Zr5FeSn3 (space group No. 193) was studied in r2SCAN, where its convex hull distance ΔE_hull equals 26 meV/atom, its atomisation energy per atom equals 5.31 eV/atom, its total DOS at the Fermi energy equals 0.59 per eV per atom, its unrenormalised electronic heat capacity coefficient equals 12.51 mJ/(mol K²), its calculated density equals 7.55 g/cm³ and its SOC-corrected formation energy equals -0.542 eV/atom.

Within r2SCAN, Cr3Ni12In (space group No. 123) is found to have a convex hull distance ΔE_hull of 38 meV/atom, an atomisation energy per atom of 4.28 eV/atom, a total DOS at the Fermi energy of 0.98 per eV per atom, an unrenormalised electronic heat capacity coefficient of 36.8 mJ/(mol K²) and a calculated density of 8.90 g/cm³.

V6InGe (space group No. 200) was studied in r2SCAN, where its convex hull distance ΔE_hull equals 67 meV/atom, its atomisation energy per atom equals 4.44 eV/atom, its total DOS at the Fermi energy equals 0.88 per eV per atom, its unrenormalised electronic heat capacity coefficient equals 16.64 mJ/(mol K²) and its calculated density equals 6.89 g/cm³.

Within r2SCAN, SrMg2Si2 (space group No. 139) is found to have a convex hull distance ΔE_hull of 0.0 meV/atom, an atomisation energy per atom of 3.29 eV/atom, a total DOS at the Fermi energy of 0.22 per eV per atom, an unrenormalised electronic heat capacity coefficient of 2.60 mJ/(mol K²) and a calculated density of 2.83 g/cm³.